| Compound | Symmetry | System | Method | Remark | Result |
|---|---|---|---|---|---|
| rhodium diantimonide (RhSb2) | P21/c, No. 14 | interstitial H atom (H(i)) | r2SCAN with HSE06 band edges | - | E(1+/0) - E_VBM 0.11 eV; donor ionization energy (1+/0) 0.01 eV |
| HfGe2O6 | C2/c, No. 15 | F-for-O substitution (F(O)), Wyckoff site 8f, x = 0.13, y = 0.49, z = 0.95 | DFT-HSE06 | further charges may be stable | E(1+/1-) - E_VBM 4.16 eV; E_CBM - E(1+/1-) 1.81 eV |
| Be2Ge2AsP3 | C2 | As vacancy | DFT-HSE06 | - | E(1+/0) - E_VBM 0.45 eV; donor ionization energy (1+/0) 1.03 eV; acceptor ionization energy (0/1-) 0.90 eV; E_CBM - E(0/1-) 0.58 eV |
| KAgHfTe2Se | P21/m, No. 11 | N-for-Te substitution (N(Te)), 2e site (0.41, 0.25, 0.63) | DFT-HSE06 | - | acceptor ionization energy (0/1-) 0.03 eV; E_CBM - E(0/1-) 0.59 eV |
| C19H20O | Cmc21, No. 36 | missing O atom (V(O)) | r2SCAN+rVV10 with HSE06 band edges | - | E(1+/0) - E_VBM 1.32 eV; donor ionization energy (1+/0) 3.06 eV; acceptor ionization energy (0/1-) 3.61 eV; E_CBM - E(0/1-) 0.77 eV |
| YBiO3 | Pnma, No. 62 | missing O atom (V(O)), Wyckoff position 8d at (0.18, 0.57, 0.66) | DFT-HSE06 | further charges may be stable | E(2+/0) - E_VBM 2.06 eV; E_CBM - E(2+/0) 1.89 eV |
| Cu2CdGeTe4 | I-42m | Ge on Cu's site | DFT-HSE06 | further charges may be stable | E(1+/0) - E_VBM 0.67 eV; donor ionization energy (1+/0) 0.02 eV |
| C2H9BKN | P21/c, No. 14 | missing H atom (V(H)), 4e site (0.1, 0.54, 0.23) | r2SCAN+rVV10 with HSE06 band edges | further charges may be stable | E(1+/0) - E_VBM 2.43 eV; donor ionization energy (1+/0) 2.59 eV; acceptor ionization energy (0/1-) 4.46 eV; E_CBM - E(0/1-) 0.56 eV |
| CuP2Se | Pbca, No. 61 | Cl-for-Se substitution (Cl(Se)) | DD-RSH-CAM | further charges may be stable | acceptor ionization energy (0/1-) 0.68 eV; E_CBM - E(0/1-) 0.83 eV |
| baddeleyite-type hafnium oxide | - | pair made of an In-for-Hf substitution and an In-for-Hf substitution (In(Hf)–In(Hf)) | DFT-HSE06 | - | E(0/2-) - E_VBM 1.29 eV; E_CBM - E(0/2-) 4.39 eV |
| AgAuO2 | P21/c, No. 14 | Au self-interstitial (Au(i)) | DFT-HSE06 | further charges may be stable | E(1+/0) - E_VBM 1.73 eV; donor ionization energy (1+/0) 0.08 eV |
| SbSiTe3 | R-3, No. 148 | As-for-Te substitution (As(Te)) | r2SCAN+rVV10 with HSE06 band edges | - | acceptor ionization energy (0/1-) 0.01 eV; E_CBM - E(0/1-) 0.91 eV |
| ZrO2 | Pca21 | interstitial O | r2SCAN with HSE06 band edges | - | E(0/2-) - E_VBM 2.16 eV; E_CBM - E(0/2-) 3.33 eV |
| reidite (zirconium silicate) | - | Mn-for-Zr substitution (Mn(Zr)) | r2SCAN with HSE06 band edges | - | E(2+/1+) - E_VBM 0.54 eV; E_CBM - E(2+/1+) 5.44 eV; E(1+/0) - E_VBM 0.85 eV; donor ionization energy (1+/0) 5.13 eV; acceptor ionization energy (0/1-) 1.78 eV; E_CBM - E(0/1-) 4.20 eV |
| 2H-copper scandium oxide | P63/mmc, No. 194 | N-for-O substitution (N(O)) | DFT-HSE06 | further charges may be stable | acceptor ionization energy (0/1-) 0.67 eV; E_CBM - E(0/1-) 2.99 eV |
| InGa2Sb3 | Cc, No. 9 | Si-for-Ga substitution (Si(Ga)), crystallographic site 4a located at 0.0, 0.42, -0.0 | DD-RSH-CAM | - | E(1+/0) - E_VBM 0.74 eV; donor ionization energy (1+/0) 0.00 eV |
| SrZr4(PO4)6 | R-3 | interstitial H | r2SCAN with HSE06 band edges | - | E(1+/1-) - E_VBM 4.63 eV; E_CBM - E(1+/1-) 1.78 eV |
| Y4Zr3O12 | P-1, No. 2 | Zr self-interstitial (Zr(i)) | DFT-HSE06 | - | E(1+/0) - E_VBM 5.07 eV; acceptor ionization energy (0/1-) 5.30 eV; E(1-/2-) - E_VBM 5.70 eV; E_CBM - E(1-/2-) 0.13 eV |
| C6H7N3O3 | P212121 | H vacancy, site 4a at 0.05 0.38 0.37 | r2SCAN+rVV10 with HSE06 band edges | - | E(1+/0) - E_VBM 1.46 eV; donor ionization energy (1+/0) 3.75 eV; acceptor ionization energy (0/1-) 3.00 eV; E_CBM - E(0/1-) 2.22 eV |
| SrSc2S4 | Pnma | Sm on Sr's site | r2SCAN with HSE06 band edges | 4f levels left out | E(1+/0) - E_VBM 2.30 eV; donor ionization energy (1+/0) 0.03 eV |
| Li4SrP2 | R-3m, No. 166 | Na-for-Sr substitution (Na(Sr)) | r2SCAN with HSE06 band edges | - | acceptor ionization energy (0/1-) 0.04 eV; E_CBM - E(0/1-) 1.61 eV |
| zinc oxalate (ZnC2O4) | P21/c, No. 14 | missing C atom (V(C)) | DFT-HSE06 | - | E(1+/0) - E_VBM 1.25 eV; donor ionization energy (1+/0) 3.93 eV; acceptor ionization energy (0/1-) 3.05 eV; E_CBM - E(0/1-) 2.13 eV; E(1-/2-) - E_VBM 3.12 eV; E_CBM - E(1-/2-) 2.06 eV |
| Sr5CaAl2O8F2 | Fmm2 | F vacancy | DFT-HSE06 | - | E(1+/0) - E_VBM 3.52 eV; donor ionization energy (1+/0) 2.47 eV; acceptor ionization energy (0/1-) 4.75 eV; E_CBM - E(0/1-) 1.25 eV |
| Cu2ZnSiSe2S2 | C2, No. 5 | missing S atom (V(S)) | r2SCAN with HSE06 band edges | further charges may be stable | acceptor ionization energy (0/1-) 1.37 eV; E_CBM - E(0/1-) 0.69 eV; E(1-/2-) - E_VBM 1.83 eV; E_CBM - E(1-/2-) 0.22 eV |